Formula	Space group	Functional	Result
monoclinic Sc2TcO5	C2/c	r²SCAN	unit cell volume (Z = 4) 359.0 Å³
rhombohedral KBiS2 (potassium bismuth sulfide)	R-3m	r²SCAN	unit cell volume (hexagonal axes, Z = 3) 327.2 Å³
rhombohedral K3Ag3N2	R-3m	r²SCAN	unit cell volume (hexagonal axes, 24 atoms) 515.8 Å³
hexagonal SrCuZn	P-6m2	r²SCAN	unit cell volume 70.92 Å³; number of atoms in the cell 3
tetragonal Y3O4Br	P4/mmm	BLYP	unit cell volume (Z = 1) 148.2 Å³
PbSnZn2Se4	R3m	r²SCAN	unit cell volume (hexagonal axes, Z = 3) 558.1 Å³
orthorhombic B2O3 (boron oxide)	Pbcn	r²SCAN	unit cell volume (Z = 4) 149.6 Å³; volume per atom 7.480 Å³
BiTaO4	Pnna	BEEF-vdW	unit cell volume 347.8 Å³; number of formula units Z 4
rhombohedral Sr2SSe	R-3m	PET-OMAD-S (machine-learned potential)	unit cell volume (hexagonal axes) 337.8 Å³; number of atoms in the cell 12
β-beryllium oxide	-	r²SCAN	unit cell volume (Z = 4) 56.88 Å³
rhombohedral Sc2Ge3Te6	R3m	LDA	unit cell volume (hexagonal axes) 884.9 Å³; number of formula units Z 3; volume per atom 26.82 Å³
Cs2HgCd3Te5	P-1	r²SCAN	unit cell volume 895.8 Å³; number of formula units Z 2
trigonal Sn5S7	P-3m1	r2SCAN+rVV10	unit cell volume 278.6 Å³; number of formula units Z 1
RbLi4NbO5	P-1	r²SCAN	unit cell volume (Z = 2) 244.4 Å³
hexagonal AuNbS2	P-6m2	r²SCAN	unit cell volume 75.16 Å³; number of atoms in the cell 4
cubic BaSr3Sn4O12	Im-3m	PBEsol	unit cell volume 543.9 Å³; number of formula units Z 2